## orthorhombic ZrMnB4 (space group Pbam, No. 55)
r2SCAN results
shortest B–B bond length: 1.71 Å
nearest-neighbour Mn–B distance: 2.19 Å
nearest-neighbour Zr–B distance: 2.50 Å

## YRhCu (space group P-6m2)
r2SCAN results
average Bader charge of Y: 1.75 e
average Bader charge of Rh: -1.28 e
average Bader charge of Cu: -0.48 e

## orthorhombic AgBiSe2 (space group Fdd2, No. 43)
r2SCAN shifted to the HSE06 gap + SOC results
theoretical blueshift of the absorption onset from the bandgap: 0.20 eV
optical absorption edge at 10 μm⁻¹ (direct transitions only): 0.61 eV
direct absorption coefficient at 589 nm: 52 per μm
ideal solar cell efficiency for a 0.5 μm thick absorber with direct absorption only: 2.4 %

## tetragonal CsRb2Mg2Cl7 (space group I4/mmm, No. 139)
r2SCAN+rVV10 results
in-plane (ab) electron effective mass: 0.40 m_0
effective electron mass in the c direction: 0.58 m_0

## orthorhombic Rb2CrCl3F (space group Immm, No. 71)
r2SCAN+U+rVV10 results
effective hole mass parallel to b: 0.72 m_0

## orthorhombic Ba2InTiSe5 (space group Cmc2_1, No. 36)
r2SCAN+rVV10 results
shear modulus μ: 24.5 GPa
tensile modulus: 61.8 GPa
Poisson's ratio ν: 0.26
mass density: 5.45 g/cm³
bulk modulus (K): 42.2 GPa
universal anisotropy index (5G_V/GR + KV/KR − 6): 0.27

## monoclinic CaAg(SeO3)2 (space group C2/c, No. 15)
r2SCAN results
average Bader charge of Ag: 1.02 e
average Bader charge of Ca: 1.67 e
average Bader charge of Se: 2.03 e
average Bader charge of O: -1.12 e

## tetragonal AgInTe2 (space group P-4m2, No. 115), evaluated at temperature T = 300 K
r2SCAN+rVV10 results
50% thermal conductivity accumulation frequency: 24 cm^-1
90% thermal conductivity accumulation frequency: 71 cm^-1

## interface of BaZrO3 with BiScO3 on LaInO3(001)
a dielectric-dependent hybrid + SOC results
ΔEv (first layer relative to the second layer): -0.821 eV
theoretical energy gap of the first layer: 5.27 eV
theoretical energy gap of the second layer: 3.42 eV

## tetragonal SrCu2O4 (space group I4_1/a, No. 88), H interstitial (H_i)
r2SCAN with HSE06 band edges results
(+1/0) thermodynamic transition level above the valence band edge: 1.68 eV
(+1/0) thermodynamic transition level below the conduction band edge: 0.63 eV

## monoclinic FeCoPd4 (space group C2/m, No. 12)
r2SCAN results
shear modulus μ: 61.2 GPa
tensile modulus: 165 GPa
Poisson's ratio ν: 0.35
mass density: 10.7 g/cm³
bulk modulus (K): 180 GPa
universal anisotropy index (5G_V/GR + KV/KR − 6): 1.9

## Sc6C3Se2 (space group C2/m)
r2SCAN results
incompressibility: 102 GPa